According to r²SCAN, rhombohedral NaZn₂InSe₄ (space group #166) has a magnetic moment of 0.0 μ_B/atom.
At the r²SCAN level, tetragonal RhPtAl₂ (space group #123) shows a magnetic moment of 0.0 μ_B/atom.
According to r²SCAN, tolbachite (cupric chloride) has a magnetic moment of 0.0 μ_B/atom.
According to r²SCAN, monoclinic ScPd₅H₄ (space group #5) has a magnetic moment of 0.0 μ_B/atom.
At the r²SCAN level, Cs2TeO3 (space group P321) shows a magnetic moment of 0.0 μ_B/atom.
At the r²SCAN level, orthorhombic TiCoGe (space group #62) shows a magnetic moment of 0.3 μ_B/atom.
At the r2SCAN+D4 level, alpha-hafnium nitride bromide shows a magnetic moment of 0.0 μ_B/atom.
According to vdW-DF-cx, orthorhombic TlCuO₂ (space group #63) has a magnetic moment of 0.0 μ_B/atom.
At the PBEsol level, NaRhSe2 (space group P-3m1) shows a magnetic moment of 0.0 μ_B/atom.
At the r²SCAN level, rhombohedral silver vanadium trioxide (space group #161) shows a magnetic moment of 0.0 μ_B/atom.
At the r²SCAN level, orthorhombic Gd₂Hf₅B₁₀C₃ (space group #65) shows a magnetic moment of 0.7 μ_B/atom.
According to r2SCAN+rVV10, KAsO2 (space group Pbcm) has a magnetic moment of 0.0 μ_B/atom.
According to r²SCAN, CaCO3 (space group P6322) has a magnetic moment of 0.0 μ_B/atom.
According to TPSS, cubic Ba₂RuTaO₆ (space group #225) has a magnetic moment of 0.1 μ_B/atom.
At the r2SCAN+rVV10 level, Cs2Si2Se5 (space group C2/c) shows a magnetic moment of 0.0 μ_B/atom.
At the r²SCAN level, tetragonal Lu₃Mn₂CoSi₃ (space group #129) shows a magnetic moment of 0.0 μ_B/atom.
According to r²SCAN, hexagonal PdPt₃ (space group #194) has a magnetic moment of 0.0 μ_B/atom.
According to r²SCAN, cubic LaAc₃Ni (space group #221) has a magnetic moment of 0.0 μ_B/atom.
According to r²SCAN, TiTaB4 (space group Pmma) has a magnetic moment of 0.0 μ_B/atom.
At the r2SCAN+U+rVV10 level, monoclinic Fe₃O₂Br₅ (space group #12) shows a magnetic moment of 0.0 μ_B/atom.
According to r2SCAN+rVV10, trigonal Na₂PtC₂ (space group #164) has a magnetic moment of 0.0 μ_B/atom.
At the r²SCAN level, hexagonal Co₂OsPd₂ (space group #194) shows a magnetic moment of 0.0 μ_B/atom.
According to r²SCAN, hexagonal Gd₂ZnSi₃ (space group #194) has a magnetic moment of 0.0 μ_B/atom.
At the r²SCAN level, tetragonal BaMoN₂ (space group #129) shows a magnetic moment of 0.3 μ_B/atom.